Calculated properties

Calculations on BiBaNa (P-62m) (T = 300 K) with r²SCAN+rVV10 yield a cubic-to-harmonic force ratio in percent at classical thermal displacements of 21, a Γ_4ph as a percentage of Γ_total for heat-carrying phonons of 12 and a tunnelling contribution as a percentage of thermal conductivity of 3.